crystal & symmetry & case & functional & remark & result \\
\hline
FrAcPo2 & R-3m & - & r²SCAN+rVV10 & - & energy above hull 0.0 meV/atom; density 7.32 g/cm³; formation energy with spin-orbit coupling -1.402 eV/atom \\
CdSnZn$_{2}$Te$_{4}$ & No. 12 & +3% biaxial strain in the (010) plane, other dimensions held & r²SCAN & doubtful: two programs disagree under PBEsol & energy relative to the unstrained cell 17.08 meV/atom \\
Cs$_{2}$KCrF$_{6}$ & No. 225 & - & r²SCAN+U & - & mean Bader basin volume (Cs) 33.3 Å³; mean Bader basin volume (K) 17.9 Å³; mean Bader basin volume (Cr) 7.5 Å³; mean Bader basin volume (F) 15.0 Å³ \\
Ni$_{2}$Ge$_{3}$O$_{8}$ & No. 12 & - & r²SCAN+DMFT at 600 K with no U on the anions & - & solar absorptance of an insulator's 200 nm film by DMFT 2 %; absorption coefficient at 633 nm by DMFT 0.0 per μm \\
Na$_{2}$HfSi$_{2}$O$_{7}$ & No. 2 & $\mathrm{P_{Si}}$ center, site 2i at 0.19 0.56 0.66 & HSE & - & transition level above valence band (+1/-1) 5.02 eV; transition level below conduction band (+1/-1) 1.45 eV \\
Li2NiCo(PO4)2 & P21/m & - & HSE & - & theoretical least direct gap 4.67 eV \\
KBPO$_{4}$F & No. 9 & - & r²SCAN & signs depend on the cell's orientation & piezoelectric strain coefficient (d11) 0.1 pC/N; piezoelectric strain coefficient (d12) 0.7 pC/N; piezoelectric strain coefficient (d13) -0.1 pC/N; piezoelectric strain coefficient (d15) 3.8 pC/N; piezoelectric strain coefficient (d24) 1.5 pC/N; piezoelectric strain coefficient (d26) 3.0 pC/N \\
AgCu2SiS4 & I-42m & - & r²SCAN & - & plasma frequency 1.95 eV; rms Fermi velocity 1.85 ×10⁵ m/s; resistivity times mean free path 26.8 ×10⁻¹⁶ Ω m²; lowest plasma frequency 1.75 eV; highest plasma frequency 2.05 eV; resistivity times mean free path along best axis 24.4 ×10⁻¹⁶ Ω m² \\
Pnma TiSi(001) on Pnma SnSe(100) & - & - & r²SCAN+rVV10 & this method failed a lab check: work of separation & work of separation 0.884 J/m² \\
Au$_{6}$In$_{2}$Si & No. 166 & - & r²SCAN & - & states at Fermi level with spin-orbit coupling 0.31 per eV per atom \\
pyrochlore Hg$_{2}$Nb$_{2}$O$_{7}$ & - & - & r²SCAN & has imaginary modes & electronic permittivity 6.90; refractive index 2.63; birefringence 0.000; reflectance below the gap 0.201; electronic polarisability 22.8 Å³ per formula unit; highest polar longitudinal frequency 700 cm-1 \\
Y$_{2}$RuAl & No. 123 & - & r²SCAN & - & electrons per atom (filled shells, Y 4d) 2.1; band centre from the Fermi level (filled shells, Y 4d) -1.88 eV; electrons per atom (filled shells, Ru 4d) 7.4; band centre from the Fermi level (filled shells, Ru 4d) -1.72 eV; electrons per atom (filled shells, Al 3p) 2.2; band centre from the Fermi level (filled shells, Al 3p) -1.85 eV \\